Computed values

Ca2TiPd3As4 in P-4m2, tetragonal was studied in r²SCAN, where its paramagnetic Curie–Weiss temperature equals 37 K.
Within r²SCAN, Sc5CoGa2 in Pbam, orthorhombic is found to have a paramagnetic Curie–Weiss temperature of 258 K.